Calculated properties

LDA gives Ni3Te4 (C2/m) a unit cell volume of 268.9 Å³ and a number of atoms in the cell of 14.
r2SCAN gives Rb2LiLuF6 (Fm-3m, no. 225) a unit cell volume of 604.5 Å³, a number of formula units Z of 4 and a volume per atom of 15.11 Å³.
PET-OMAD-S (machine-learned potential) gives CsLaSe2 (R-3m) a unit cell volume (hexagonal axes) of 420.0 Å³, a number of atoms in the cell of 12 and a volume per atom of 35.00 Å³.
PBEsol gives Pd3Au3Ag3In5Sn (R3, no. 146) a unit cell volume (hexagonal axes) of 879.2 Å³ and a number of formula units Z of 3.
PBEsol gives Sn3SeTe2 (C2/m, no. 12) a unit cell volume of 704.8 Å³ and a number of atoms in the cell of 24.
r2SCAN+rVV10 predicts that Ta4C3Sb2 (P-3m1) has a unit cell volume of 140.8 Å³ and a number of formula units Z of 1.
r2SCAN predicts that La2Zn6In (P-3m1) has a unit cell volume (9 atoms) of 183.6 Å³.
PET-OMat-S (machine-learned potential) gives TaNb3Mo4 (Pmmm, no. 47) a unit cell volume of 135.3 Å³, a number of formula units Z of 1 and a volume per atom of 16.91 Å³.